DFT results

In₃Ni (space group P3̄m1)
functional: DFT (r2SCAN)
magnetic moment: 0.00 μB per formula unit